At the DFT-HSE06 level, thallium(I) oxide (space group No. 166) shows an assured electron Fermi-surface complexity factor Nv*K* at the HSE06 level of 6.2, an assured HSE06 electron DOS effective mass of 0.65 m_0, a smallest HSE06 direct gap between the first and second conduction bands near the band edge (up to 5 eV) of 0.40 eV and an averaged effective mass of the heavier carrier type with the HSE06 hybrid functional of 0.28 m_0.